DFT results

Compound & Symmetry & Method & Remark & Result \\
\hline
In$_{2}$SnS & I$\bar{4}$2d & HSEsol & - & unit cell volume (Z = 4) 478.4 Å³; volume per atom 29.90 Å³ \\
BaHCl & P4/nmm & r²SCAN & - & unit cell volume (Z = 2) 140.2 Å³ \\
GeSiO$_{4}$ & F$\bar{4}$3m & GGA-PBEsol & doubtful & unit cell volume 453.6 Å³; number of formula units Z 4 \\
AlB2-type MnB$_{2}$ & - & SevenNet-l3i5 (machine-learned potential) & - & unit cell volume (3 atoms) 22.48 Å³ \\
SrLaH$_{5}$ & C2/m & r²SCAN & - & unit cell volume 371.6 Å³; number of atoms in the cell 28 \\
Mg$_{3}$Hf$_{2}$Ta$_{2}$O$_{2}$N$_{6}$H$_{2}$ & R$\bar{3}$m & GGA-PBEsol & - & unit cell volume (hexagonal axes) 508.5 Å³; number of formula units Z 3 \\
Ca$_{2}$Zn$_{3}$O$_{5}$ & R3m & rigid-ion Morse (force field) & - & unit cell volume (hexagonal axes) 425.2 Å³; number of formula units Z 3 \\
Rb$_{2}$Se$_{5}$ & C2/m & GGA-PBEsol & - & unit cell volume 417.9 Å³; number of atoms in the cell 14 \\
GaAlPSb & R3m & LAK & - & unit cell volume (hexagonal axes) 304.9 Å³; number of formula units Z 3; volume per atom 25.41 Å³ \\
Na4H2O2BrCl & Pm & vdW-DF-C09 & - & unit cell volume 157.8 Å³; number of formula units Z 1 \\
ZrVC$_{2}$ & P6$_{3}$/mmc & MACE-MPA-0 (machine-learned potential) & doubtful: it relaxed to a cell whose proportions differ from the given one's by over 8% & unit cell volume (8 atoms) 86.52 Å³ \\
GeSi$_{5}$ & P3m1 & PET-OMat-S (machine-learned potential) & - & unit cell volume 125.3 Å³; number of atoms in the cell 6 \\
SnPtSSe3 & Pm & HSE06+D3 & - & unit cell volume 137.2 Å³; number of formula units Z 1 \\
Mg$_{2}$WMoN$_{4}$ & P$\bar{6}$m2 & r²SCAN & - & unit cell volume 77.28 Å³; number of atoms in the cell 8; volume per atom 9.660 Å³ \\
Pb$_{2}$SnSe$_{3}$ & P$\bar{3}$m1 & PW91 & - & unit cell volume (6 atoms) 175.1 Å³ \\
MgMn$_{2}$SnO$_{6}$ & R3 & r2SCAN+U+rVV10 & - & unit cell volume (hexagonal axes) 322.2 Å³; number of atoms in the cell 30 \\